Calculated properties

According to PBEsol+DMFT, Ba₃Ti₂S₆ (I4/mmm, tetragonal) has a Sommerfeld coefficient γ of 28.51 mJ/(mol K²).

According to PBEsol+DMFT, L12 TaCo3 (Pm-3m) has a Sommerfeld coefficient γ of 11.140 mJ/(mol K²).

At the PBEsol+DMFT level, CoNi₇ (Fm3̄m, cubic) (-1.5% biaxial strain in the (001) plane) shows a Sommerfeld coefficient γ of 168.48 mJ/(mol K²).

According to PBEsol+DMFT, a (100) slab of PdCuAsO (P4/nmm, tetragonal) (7.8 Å film) (remark: doubtful: the cells may differ in a second way, such as a distortion that only some of them made, so their differences needn't come from the stated change) has a Sommerfeld coefficient γ of 7.976 mJ/(mol K²).

At the PBEsol+DMFT level, orthorhombic CrB shows a Sommerfeld coefficient γ of 4.094 mJ/(mol K²).

At the PBEsol+DMFT level, a (101̄1) slab of Pt₂NiSi₄ (R3̄m, rhombohedral) (9.7 Å film) shows a Sommerfeld coefficient γ of 6.356 mJ/(mol K²).

According to PBEsol+DMFT, a (101̄0) slab of Sc₃RuAl₃Sn₂ (P6̄2m, hexagonal) (12.0 Å film) has a Sommerfeld coefficient γ of 9.405 mJ/(mol K²).

At the PBEsol+DMFT level, beta-Co (-3% uniaxial strain along [001]) shows a Sommerfeld coefficient γ of 11.74 mJ/(mol K²). Measurements on unstrained Co (P63/mmc) find a Sommerfeld coefficient of 4.73 mJ/(mol K²) (low-temperature specific heat).

At the PBEsol+DMFT level, Mn2IrAl2B2 (Cmmm) shows a Sommerfeld coefficient γ of 26.901 mJ/(mol K²).

According to PBEsol+DMFT, ScWCo (Imma, orthorhombic) has a Sommerfeld coefficient γ of 5.133 mJ/(mol K²).

At the PBEsol+DMFT level, ZnNi3S4 (P-43m) shows a Sommerfeld coefficient γ of 22.440 mJ/(mol K²).

At the PBEsol+DMFT level, VO (R3̄m, rhombohedral) (started as R-3m) shows a Sommerfeld coefficient γ of 6.254 mJ/(mol K²).